Calculated properties

With r2SCAN+U, we obtain for Y3VO5(OH)3 (space group P21/m) (at T = 300 K) a ρc_v of 2.63 MJ/(m³ K).

Calculations on Mg2Mn2S3Te (space group R3m) with r²SCAN yield an average volume per atom of 24.9 Å³/atom.

With r2SCAN+rVV10, we obtain for Sr2Bi2O2Te3 (space group C2/m) (at 600 K) a third-order anharmonic force in classically sampled thermal configurations as a percent of the harmonic force of 29, a percent of heat-carrying phonon scattering due to four-phonon processes of 19 and an off-diagonal contribution to lattice thermal conductivity in percent of 18.

Calculations on glassy SbSeS (atomic ratio Sb:Se:S = 30:41:29) with r2SCAN+rVV10 (remark: a learned potential made the glass) yield a specific heat capacity in the harmonic approximation at 100 K of 0.220 J/(g K), a specific heat capacity in the harmonic approximation at 150 K of 0.262 J/(g K), a specific heat capacity in the harmonic approximation at 200 K of 0.283 J/(g K), a specific heat capacity in the harmonic approximation at 250 K of 0.294 J/(g K), a specific heat capacity in the harmonic approximation at 300 K of 0.301 J/(g K) and a specific heat capacity in the harmonic approximation at 400 K of 0.309 J/(g K).

Calculations on Zn4Si2O7(OH)2 (space group Cm) with r²SCAN yield a convex hull distance ΔE_hull of 18 meV per atom, an E_coh per atom of 4.70 eV per atom and a ρ of 3.42 g/cm3.

Calculations on Ruddlesden-Popper strontium orthostannate (space group I4/mmm) with r²SCAN yield a ratio of bulk modulus to shear modulus of 1.75, a longitudinal speed of sound of 6.23 km/s, a transverse wave speed cT of 3.55 km/s, a Debye sound velocity vD of 3.95 km/s, a TD of 478 K and a minimal lattice thermal conductivity (k_min) of 1.2 W/(m K).

Calculations on Pb3Ti2O5F4 (space group I4/mmm) (P = 16 GPa) with mBEEF yield a calculated lowest direct band-gap energy E_dir of 2.257 eV.

Calculations on Cu2SnS3 (dicopper tin trisulfide) (space group Imm2) (P = 6 GPa) with BEEF-vdW yield a D(E) averaged from about 0.2 eV below to about 0.2 eV above EF of 0.049 states/eV per atom.